Computed values

Compound	Symmetry	Method	Mean atomic volume [Å^3/atom]
Ba5Sr3Ni2	Ibam	r2SCAN	49.5